DFT results

Compound, Symmetry, Case, Theory, Remark, Result
CuZn2AlSe4, I-42m, -, r²SCAN, signs depend on the cell's orientation, clamped-ion electro-optic coefficient r41 1.19 pm/V; clamped-ion electro-optic coefficient r63 1.19 pm/V
Ag₃Hg₂In₃Te₈, P4̄, p-type conduction, r2SCAN + SOC, "The undoped crystal's own electrons and holes change the coefficient by 10 μV/K or more up to 10¹⁸ per cm³ at 300 K, up to 10¹⁹ at 600 K and up to 10¹⁹ at 900 K, and the second set's often at heavier doping and lower temperature too. Those values, of which some even have their sign reversed, hang on the gap, and on giving electrons and holes the same relaxation time. r2SCAN usually makes a gap too narrow. HSE06 gives these bands a gap of 0.48 eV", thermoelectric power (TEP) at 900 K with doping of 1e+18 per cubic centimetre -75 uV/K; thermoelectric power (TEP) at 900 K with doping of 1e+19 per cubic centimetre 77 uV/K; thermoelectric power (TEP) at 900 K with doping of 1e+20 per cubic centimetre 206 uV/K; thermoelectric power (TEP) at 900 K with doping of 1e+21 per cubic centimetre 80 uV/K
Gd2CdSe4, Fd-3m, -, r2SCAN+rVV10, -, magnetic moment 0.0 μB per atom
"NaCl(100) [Fm3̄m] on top of AlP(110) [F4̄3m], coincidence cell 2", -, -, r2SCAN+rVV10 with HSE06 band edges, -, ΔEv (NaCl relative to AlP) -2.73 eV; ΔEc (NaCl relative to AlP) 1.69 eV
Sc₂MnB₆, Pbam, -, r²SCAN, -, ωp 1.44 eV; rms band velocity at the Fermi level 2.32 ×10⁵ m/s; resistivity–mean free path product (ρλ) 62.4 ×10⁻¹⁶ Ω m²; smallest intraband plasma frequency 1.34 eV; maximum plasma frequency 1.54 eV; ρ × λ (best axis) 56.4 ×10⁻¹⁶ Ω m²
Nb₅Se₄, I4/m, "Nb-site Ni (7-fold site), 1 out of 15", r²SCAN, -, electronic DOS in a window of about ±0.4 eV centered on the Fermi energy 0.470 states/eV per atom
SiTe, Cmc2₁, -, r2SCAN+rVV10, -, E_f 0.0 eV/atom
SrZn2In3, C2/m, -, r²SCAN, -, calculated bandgap 0.0 eV
Hf₃Rh, P4/mmm, -, r²SCAN, -, bare intraband plasma frequency ħω_p 4.23 eV; lowest principal unscreened plasma frequency 3.92 eV; lowest plasmon energy ħω_pl 17.31 eV; LSPR quality factor −ε′/ε″ (λ = 633 nm) 0.05; total solar absorptance of an opaque surface 40 %; luminous transmittance of a 10 nm thick film 22 %
GdAu, Cmcm, -, r²SCAN, -, 11 component of the elastic stiffness tensor in Voigt notation 105 GPa; 12 component of the elastic stiffness tensor in Voigt notation 59.9 GPa; 13 component of the elastic stiffness tensor in Voigt notation 70.3 GPa; 22 component of the elastic stiffness tensor in Voigt notation 137 GPa; 23 component of the elastic stiffness tensor in Voigt notation 75.1 GPa; 33 component of the elastic stiffness tensor in Voigt notation 124 GPa
ZnRhF₇, Imma, -, HSE06, -, calculated bandgap 2.1 eV
V4Ru5Ge, P4/mmm, -, r²SCAN, -, MFA critical temperature Tc 447 K; Curie–Weiss temperature 445 K
Sr₃N₂, R3̄, -, r²SCAN, "may be too low, without LO-TO splitting", highest phonon frequency ω_max 431 cm⁻¹
Nb₃V₈Al, P3m1, -, r²SCAN, -, width of the hyperbolic frequency range 0.00 eV; ⟨ε2^inter⟩ (800–2500 nm) 60
NaLi₂Sb, Fm3̄m, "(110)-oriented surface, 21.5 Å slab", HSE06, -, specific surface energy 0.5 J/m²
Ba₃ScSb₃, P2₁/c, -, r2SCAN+rVV10, -, hull distance 0.0 meV atom⁻¹; crystal binding energy relative to isolated atoms 4.02 eV/atom; density 4.80 g/cc; ΔEf with SOC -1.269 eV/atom
ZrFe₄Ge₆, I4̄2m, -, r²SCAN, "The state that began with all its spins parallel has lost its moments, and lies 16 meV per spin above this order in r2SCAN, which is far less than parallel spins do in the model. So its spins don't follow the model, and none of these values can be relied on", Néel temperature TN 142 K; MFA critical temperature Tc 270 K; Curie–Weiss temperature -1020 K; magnon bandwidth 180 meV; max. magnon speed 95 km s⁻¹
amorphous 56.2Ta₂O₅·43.8ZrO₂, -, -, r2SCAN+rVV10, a learned potential made the glass, density 7.14 g/cc
ZrNb2Rh5, Pbam, -, r²SCAN, -, magnitude of e²qQ/h at the Nb site 18.1 MHz; Nb NQR frequency ν_NQR (highest line) 2.97 MHz
Mg₂BN₂Cl, Pbca, -, r²SCAN, -, hole effective mass along [010] 5.3 mₑ; c-axis hole effective mass 8.2 mₑ; hole effective mass along [100] 8.8 mₑ
Ta₂Ti₂Cu₃, P3m1, -, WC, -, electronic DOS in a window of about ±0.2 eV centered on the Fermi energy 1.088 states/eV per atom
YTi₄Ir₅, P4/mmm, -, r²SCAN, -, bare intraband plasma frequency ħω_p 3.71 eV; lowest principal unscreened plasma frequency 1.53 eV; lowest plasmon energy ħω_pl 12.21 eV; total solar absorptance of an opaque surface 44 %; luminous transmittance of a 10 nm thick film 22 %; width of the hyperbolic frequency range 0.00 eV
amorphous Ge₂₁Si₂₉Te₁₁Se₃₉, -, -, r2SCAN with HSE06's shift, a learned potential made the glass, refractive index n at λ = 1550 nm 2.890
La₃HfBi₅, P6₃/mcm, dilute-limit Mn incorporation, r2SCAN+rVV10, it replaces Hf; with a chemical potential of -0.98 eV for the replaced atom, enthalpy of solution from the pure element 0.25 eV
AgCdPO₄, I4̄, -, PBEsol, -, average volume per atom 16 A^3/atom
LiMgSbO₄, Imma, -, r²SCAN, -, EFG Vzz (Li) 0.069 ×10²¹ V/m²; asymmetry parameter of the electric field gradient at Li 0.96; magnitude of e²qQ/h at the Li site 0.066 MHz; Li NQR frequency ν_NQR (highest line) 0.038 MHz; EFG Vzz (Mg) 1.55 ×10²¹ V/m²; asymmetry parameter of the electric field gradient at Mg 0.40
La3RuSn, Pm-3m, at 1 GPa, r²SCAN, -, electronic DOS in a window of about ±0.2 eV centered on the Fermi energy 0.503 states/eV per atom
CsSr2Ir2Si7, Cmcm, -, r²SCAN, -, shear modulus G 25 GPa; modulus of elasticity 61 GPa
Ba₂Ca₃Al₃Ge₄, P6̄2m, -, r²SCAN, -, number of 4p electrons per germanium atom in filled states 3.7; barycentre of the filled part of the Ge 4p band referenced to the Fermi energy -2.29 eV
Sr₂PtAu, Amm2, -, r²SCAN, -, bare intraband plasma frequency ħω_p 4.13 eV; lowest principal unscreened plasma frequency 3.21 eV; lowest plasmon energy ħω_pl 1.17 eV; energy width of the transparent range above the plasmon 0.00 eV; total solar absorptance of an opaque surface 54 %; luminous transmittance of a 10 nm thick film 35 %
Ca2MnZr3O9, P-3, -, r²SCAN, -, maximum on-site magnetic moment 4.18 μ_B; spontaneous magnetization 0.00 T; energy advantage of parallel spin alignment over the best alternative arrangement -8 meV per magnetic atom
Ti₈C₅, R3̄m, "(101̄1)-oriented surface, terminated by half a plane of C, with 4 Ti beneath", r²SCAN, -, outward shift δz of outer C atoms with respect to mid-slab -0.25 Å